HSE06 with spin–orbit coupling predicts that p-type conduction in weberite Pb2Sb2O7 (Ima2, no. 46) has a thermoelectric power at room temperature and a carrier density of 1e+18 cm⁻³ of 728 uV/K, a thermoelectric power at room temperature and a carrier density of 1e+19 cm⁻³ of 530 uV/K, a thermoelectric power at room temperature and a carrier density of 1e+20 cm⁻³ of 332 uV/K and a thermoelectric power at room temperature and a carrier density of 1e+21 cm⁻³ of 140 uV/K.

HSE06 with spin–orbit coupling predicts that p-type conduction in SbS2 (C2/m, no. 12) has a thermoelectric power at room temperature and a carrier density of 1e+18 cm⁻³ of 496 uV/K, a thermoelectric power at room temperature and a carrier density of 1e+19 cm⁻³ of 302 uV/K, a thermoelectric power at room temperature and a carrier density of 1e+20 cm⁻³ of 132 uV/K and a thermoelectric power at room temperature and a carrier density of 1e+21 cm⁻³ of 57 uV/K.

r²SCAN with spin–orbit coupling gives n-type conduction in Ba2OTe (P4/nmm, no. 129) a thermoelectric power at room temperature and a carrier density of 1e+18 cm⁻³ of -388 uV/K, a thermoelectric power at room temperature and a carrier density of 1e+19 cm⁻³ of -199 uV/K and a thermoelectric power at room temperature and a carrier density of 1e+20 cm⁻³ of -62 uV/K.

r²SCAN with spin–orbit coupling gives n-type conduction in CuBe2GaSe4 (I-42m, no. 121) a thermoelectric power at room temperature and a carrier density of 1e+18 cm⁻³ of -424 uV/K, a thermoelectric power at room temperature and a carrier density of 1e+19 cm⁻³ of -240 uV/K, a thermoelectric power at room temperature and a carrier density of 1e+20 cm⁻³ of -118 uV/K and a thermoelectric power at room temperature and a carrier density of 1e+21 cm⁻³ of -40 uV/K.

r²SCAN with spin–orbit coupling gives p-type conduction in MgCdGe2As4 (I-4, no. 82) (remark: The undoped crystal's own electrons and holes change the coefficient by 10 μV/K or more up to 10¹⁸ per cm³ at 900 K, and the second set's often at heavier doping and lower temperature too. Those values hang on the gap, and on giving electrons and holes the same relaxation time. r2SCAN usually makes a gap too narrow. HSE06 gives these bands a gap of 1.10 eV) a thermoelectric power at room temperature and a carrier density of 1e+18 cm⁻³ of 383 uV/K, a thermoelectric power at room temperature and a carrier density of 1e+19 cm⁻³ of 217 uV/K, a thermoelectric power at room temperature and a carrier density of 1e+20 cm⁻³ of 114 uV/K and a thermoelectric power at room temperature and a carrier density of 1e+21 cm⁻³ of 44 uV/K.

r²SCAN with spin–orbit coupling gives n-type conduction in InAl2As3 (Cc, no. 9) a thermoelectric power at room temperature and a carrier density of 1e+18 cm⁻³ of -378 uV/K, a thermoelectric power at room temperature and a carrier density of 1e+19 cm⁻³ of -220 uV/K, a thermoelectric power at room temperature and a carrier density of 1e+20 cm⁻³ of -105 uV/K and a thermoelectric power at room temperature and a carrier density of 1e+21 cm⁻³ of -45 uV/K.

r²SCAN with spin–orbit coupling predicts that electrons in Cs2Te5 (Cmcm) (remark: The undoped crystal's own electrons and holes change the coefficient by 10 μV/K or more up to 10¹⁸ per cm³ at 600 K and up to 10¹⁹ at 900 K, and the second set's often at heavier doping and lower temperature too. Those values hang on the gap, and on giving electrons and holes the same relaxation time. r2SCAN usually makes a gap too narrow. HSE06 gives these bands a gap of 0.83 eV) has a thermoelectric power at room temperature and a carrier density of 1e+18 cm⁻³ of -466 uV/K, a thermoelectric power at room temperature and a carrier density of 1e+19 cm⁻³ of -270 uV/K, a thermoelectric power at room temperature and a carrier density of 1e+20 cm⁻³ of -102 uV/K and a thermoelectric power at room temperature and a carrier density of 1e+21 cm⁻³ of -40 uV/K.

HSE06 with spin–orbit coupling predicts that n-type conduction in orthorhombic perovskite SrPbO3 has a thermoelectric power at room temperature and a carrier density of 1e+18 cm⁻³ of -390 uV/K, a thermoelectric power at room temperature and a carrier density of 1e+19 cm⁻³ of -200 uV/K and a thermoelectric power at room temperature and a carrier density of 1e+20 cm⁻³ of -62 uV/K.

r²SCAN with spin–orbit coupling predicts that electrons in příbramite (CuSbSe2) (Pnma) (remark: The undoped crystal's own electrons and holes change the coefficient by 10 μV/K or more up to 10¹⁸ per cm³ at 600 K and up to 10¹⁹ at 900 K, and the second set's often at heavier doping and lower temperature too. Those values hang on the gap, and on giving electrons and holes the same relaxation time. r2SCAN usually makes a gap too narrow) has a thermoelectric power at room temperature and a carrier density of 1e+18 cm⁻³ of -582 uV/K, a thermoelectric power at room temperature and a carrier density of 1e+19 cm⁻³ of -386 uV/K, a thermoelectric power at room temperature and a carrier density of 1e+20 cm⁻³ of -204 uV/K and a thermoelectric power at room temperature and a carrier density of 1e+21 cm⁻³ of -70 uV/K.

r²SCAN with spin–orbit coupling gives p-type conduction in LaTiAsO2 (Cmcm, no. 63) (remark: The undoped crystal's own electrons and holes change the coefficient by 10 μV/K or more up to 10¹⁹ per cm³ at 300 K, up to 10²⁰ at 600 K and up to 10²⁰ at 900 K, and the second set's often at heavier doping and lower temperature too. Those values, of which some even have their sign reversed, hang on the overlap, and on giving electrons and holes the same relaxation time. r2SCAN can close a real gap. HSE06 gives these bands a gap of 0.04 eV) a thermoelectric power at room temperature and a carrier density of 1e+18 cm⁻³ of -28 uV/K, a thermoelectric power at room temperature and a carrier density of 1e+19 cm⁻³ of 1 uV/K and a thermoelectric power at room temperature and a carrier density of 1e+20 cm⁻³ of 46 uV/K.

HSE06 with spin–orbit coupling predicts that p-type conduction in SrLa2Ta2N6 (I4/mmm, no. 139) has a thermoelectric power at room temperature and a carrier density of 1e+18 cm⁻³ of 520 uV/K, a thermoelectric power at room temperature and a carrier density of 1e+19 cm⁻³ of 322 uV/K, a thermoelectric power at room temperature and a carrier density of 1e+20 cm⁻³ of 131 uV/K and a thermoelectric power at room temperature and a carrier density of 1e+21 cm⁻³ of 35 uV/K.

r²SCAN with spin–orbit coupling predicts that n-type conduction in Cu2InGaSe4 (I-42m, no. 121) (remark: The undoped crystal's own electrons and holes change the coefficient by 10 μV/K or more up to 10¹⁸ per cm³ at 600 K and up to 10¹⁹ at 900 K, and the second set's often at heavier doping and lower temperature too. Those values hang on the gap, and on giving electrons and holes the same relaxation time. r2SCAN usually makes a gap too narrow. HSE06 gives these bands a gap of 0.78 eV) has a thermoelectric power at room temperature and a carrier density of 1e+18 cm⁻³ of -116 uV/K and a thermoelectric power at room temperature and a carrier density of 1e+19 cm⁻³ of -52 uV/K.

HSE06 with spin–orbit coupling predicts that p-type conduction in SrAl2GeO6 (C2/c, no. 15) has a thermoelectric power at room temperature and a carrier density of 1e+18 cm⁻³ of 589 uV/K, a thermoelectric power at room temperature and a carrier density of 1e+19 cm⁻³ of 392 uV/K, a thermoelectric power at room temperature and a carrier density of 1e+20 cm⁻³ of 202 uV/K and a thermoelectric power at room temperature and a carrier density of 1e+21 cm⁻³ of 67 uV/K.

r²SCAN with spin–orbit coupling predicts that n-type conduction in Rb2AgNbS4 (Fddd, no. 70) has a thermoelectric power at room temperature and a carrier density of 1e+18 cm⁻³ of -713 uV/K, a thermoelectric power at room temperature and a carrier density of 1e+19 cm⁻³ of -515 uV/K, a thermoelectric power at room temperature and a carrier density of 1e+20 cm⁻³ of -317 uV/K and a thermoelectric power at room temperature and a carrier density of 1e+21 cm⁻³ of -121 uV/K.

r²SCAN with spin–orbit coupling gives n-type conduction in HfCu2P2 (P-3m1, no. 164) (remark: The undoped crystal's own electrons and holes change the coefficient by 10 μV/K or more up to 10²¹ per cm³ at 300 K, up to 10²¹ at 600 K and up to 10²¹ at 900 K, and the second set's often at heavier doping and lower temperature too. Those values hang on the overlap, and on giving electrons and holes the same relaxation time. r2SCAN can close a real gap) a thermoelectric power at room temperature and a carrier density of 1e+18 cm⁻³ of -3 uV/K, a thermoelectric power at room temperature and a carrier density of 1e+19 cm⁻³ of -3 uV/K, a thermoelectric power at room temperature and a carrier density of 1e+20 cm⁻³ of -3 uV/K and a thermoelectric power at room temperature and a carrier density of 1e+21 cm⁻³ of -5 uV/K.

HSE06 with spin–orbit coupling gives holes in Ca2BN2Cl (Pnma) a thermoelectric power at room temperature and a carrier density of 1e+18 cm⁻³ of 711 uV/K, a thermoelectric power at room temperature and a carrier density of 1e+19 cm⁻³ of 513 uV/K, a thermoelectric power at room temperature and a carrier density of 1e+20 cm⁻³ of 317 uV/K and a thermoelectric power at room temperature and a carrier density of 1e+21 cm⁻³ of 137 uV/K.

HSE06 with spin–orbit coupling gives n-type conduction in Ag2CdGeTeSe3 (Cm, no. 8) a thermoelectric power at room temperature and a carrier density of 1e+18 cm⁻³ of -203 uV/K, a thermoelectric power at room temperature and a carrier density of 1e+19 cm⁻³ of -69 uV/K and a thermoelectric power at room temperature and a carrier density of 1e+20 cm⁻³ of -23 uV/K.

HSE06 with spin–orbit coupling gives n-type conduction in Ba4VN4 (P-1, no. 2) a thermoelectric power at room temperature and a carrier density of 1e+18 cm⁻³ of -534 uV/K, a thermoelectric power at room temperature and a carrier density of 1e+19 cm⁻³ of -342 uV/K, a thermoelectric power at room temperature and a carrier density of 1e+20 cm⁻³ of -170 uV/K and a thermoelectric power at room temperature and a carrier density of 1e+21 cm⁻³ of -61 uV/K.

HSE06 with spin–orbit coupling gives n-type conduction in NaInSi2O6 clinopyroxene a thermoelectric power at room temperature and a carrier density of 1e+18 cm⁻³ of -386 uV/K, a thermoelectric power at room temperature and a carrier density of 1e+19 cm⁻³ of -197 uV/K and a thermoelectric power at room temperature and a carrier density of 1e+20 cm⁻³ of -60 uV/K.

r²SCAN with spin–orbit coupling predicts that p-type conduction in MgSn2F6 (P21/c, no. 14) has a thermoelectric power at room temperature and a carrier density of 1e+18 cm⁻³ of 733 uV/K, a thermoelectric power at room temperature and a carrier density of 1e+19 cm⁻³ of 535 uV/K, a thermoelectric power at room temperature and a carrier density of 1e+20 cm⁻³ of 339 uV/K and a thermoelectric power at room temperature and a carrier density of 1e+21 cm⁻³ of 159 uV/K.

HSE06 with spin–orbit coupling predicts that holes in LuB2C2 (P4/mbm) has a thermoelectric power at room temperature and a carrier density of 1e+18 cm⁻³ of -4 uV/K, a thermoelectric power at room temperature and a carrier density of 1e+19 cm⁻³ of -4 uV/K, a thermoelectric power at room temperature and a carrier density of 1e+20 cm⁻³ of -4 uV/K and a thermoelectric power at room temperature and a carrier density of 1e+21 cm⁻³ of -4 uV/K.

HSE06 with spin–orbit coupling gives n-type conduction in SrCaTi2O6 (Pmc21, no. 26) a thermoelectric power at room temperature and a carrier density of 1e+18 cm⁻³ of -552 uV/K, a thermoelectric power at room temperature and a carrier density of 1e+19 cm⁻³ of -360 uV/K, a thermoelectric power at room temperature and a carrier density of 1e+20 cm⁻³ of -205 uV/K and a thermoelectric power at room temperature and a carrier density of 1e+21 cm⁻³ of -96 uV/K.

HSE06 with spin–orbit coupling predicts that electrons in CsTaB2O6 (Pmn21) has a thermoelectric power at room temperature and a carrier density of 1e+18 cm⁻³ of -466 uV/K, a thermoelectric power at room temperature and a carrier density of 1e+19 cm⁻³ of -273 uV/K, a thermoelectric power at room temperature and a carrier density of 1e+20 cm⁻³ of -118 uV/K and a thermoelectric power at room temperature and a carrier density of 1e+21 cm⁻³ of -41 uV/K.

r²SCAN with spin–orbit coupling predicts that n-type conduction in CdZnO2 (Pmn21, no. 31) (remark: The undoped crystal's own electrons and holes change the coefficient by 10 μV/K or more up to 10¹⁸ per cm³ at 600 K and up to 10¹⁹ at 900 K, and the second set's often at heavier doping and lower temperature too. Those values hang on the gap, and on giving electrons and holes the same relaxation time. r2SCAN usually makes a gap too narrow. HSE06 gives these bands a gap of 1.47 eV) has a thermoelectric power at room temperature and a carrier density of 1e+18 cm⁻³ of -205 uV/K, a thermoelectric power at room temperature and a carrier density of 1e+19 cm⁻³ of -74 uV/K and a thermoelectric power at room temperature and a carrier density of 1e+20 cm⁻³ of -26 uV/K.

r²SCAN with spin–orbit coupling predicts that p-type conduction in SrHfV2O8 (C2/m, no. 12) has a thermoelectric power at room temperature and a carrier density of 1e+18 cm⁻³ of 637 uV/K, a thermoelectric power at room temperature and a carrier density of 1e+19 cm⁻³ of 439 uV/K, a thermoelectric power at room temperature and a carrier density of 1e+20 cm⁻³ of 246 uV/K and a thermoelectric power at room temperature and a carrier density of 1e+21 cm⁻³ of 95 uV/K.

r²SCAN with spin–orbit coupling predicts that n-type conduction in Bi4Te3S3 (R3m, no. 160) (remark: The undoped crystal's own electrons and holes change the coefficient by 10 μV/K or more up to 10¹⁹ per cm³ at 300 K, up to 10²⁰ at 600 K and up to 10²⁰ at 900 K, and the second set's often at heavier doping and lower temperature too. Those values, of which some even have their sign reversed, hang on the gap, and on giving electrons and holes the same relaxation time. r2SCAN usually makes a gap too narrow. HSE06 gives these bands a gap of 0.03 eV) has a thermoelectric power at room temperature and a carrier density of 1e+19 cm⁻³ of -80 uV/K and a thermoelectric power at room temperature and a carrier density of 1e+20 cm⁻³ of -50 uV/K.

HSE06 with spin–orbit coupling predicts that p-type conduction in BaLu2O4 (Fd-3m, no. 227) has a thermoelectric power at room temperature and a carrier density of 1e+18 cm⁻³ of 695 uV/K, a thermoelectric power at room temperature and a carrier density of 1e+19 cm⁻³ of 497 uV/K, a thermoelectric power at room temperature and a carrier density of 1e+20 cm⁻³ of 301 uV/K and a thermoelectric power at room temperature and a carrier density of 1e+21 cm⁻³ of 127 uV/K.

r²SCAN with spin–orbit coupling predicts that p-type conduction in ThAs2 (Pnma, no. 62) (remark: The undoped crystal's own electrons and holes change the coefficient by 10 μV/K or more up to 10²⁰ per cm³ at 300 K, up to 10²⁰ at 600 K and up to 10²⁰ at 900 K, and the second set's often at heavier doping and lower temperature too. Those values hang on the overlap, and on giving electrons and holes the same relaxation time. r2SCAN can close a real gap. HSE06 gives these bands no gap) has a thermoelectric power at room temperature and a carrier density of 1e+18 cm⁻³ of 19 uV/K, a thermoelectric power at room temperature and a carrier density of 1e+19 cm⁻³ of 22 uV/K, a thermoelectric power at room temperature and a carrier density of 1e+20 cm⁻³ of 42 uV/K and a thermoelectric power at room temperature and a carrier density of 1e+21 cm⁻³ of 27 uV/K.

r²SCAN with spin–orbit coupling predicts that n-type conduction in ScGa3N4 (Cm, no. 8) has a thermoelectric power at room temperature and a carrier density of 1e+18 cm⁻³ of -300 uV/K, a thermoelectric power at room temperature and a carrier density of 1e+19 cm⁻³ of -126 uV/K and a thermoelectric power at room temperature and a carrier density of 1e+20 cm⁻³ of -33 uV/K.

r²SCAN with spin–orbit coupling gives n-type conduction in Cs2KBiF6 (Fm-3m, no. 225) (remark: The electrons are so heavy that they may hop rather than move in bands, which the calculation assumes) a thermoelectric power at room temperature and a carrier density of 1e+18 cm⁻³ of -734 uV/K, a thermoelectric power at room temperature and a carrier density of 1e+19 cm⁻³ of -536 uV/K, a thermoelectric power at room temperature and a carrier density of 1e+20 cm⁻³ of -338 uV/K and a thermoelectric power at room temperature and a carrier density of 1e+21 cm⁻³ of -144 uV/K.

HSE06 with spin–orbit coupling predicts that electrons in In2GaAlTe4 (C2) has a thermoelectric power at room temperature and a carrier density of 1e+18 cm⁻³ of -554 uV/K, a thermoelectric power at room temperature and a carrier density of 1e+19 cm⁻³ of -361 uV/K, a thermoelectric power at room temperature and a carrier density of 1e+20 cm⁻³ of -195 uV/K and a thermoelectric power at room temperature and a carrier density of 1e+21 cm⁻³ of -54 uV/K.

r²SCAN with spin–orbit coupling gives electrons in CaAgScF6 (P42nm) a thermoelectric power at room temperature and a carrier density of 1e+18 cm⁻³ of -443 uV/K, a thermoelectric power at room temperature and a carrier density of 1e+19 cm⁻³ of -249 uV/K and a thermoelectric power at room temperature and a carrier density of 1e+20 cm⁻³ of -90 uV/K.